DFT (r2SCAN) run on Sr2ZnCoO2Se2 [P3m1], at 600 K finished: median speed (heat carriers along the worst direction) = 1.9 km/s, median lifetime (heat carriers along the worst direction) = 6.1 ps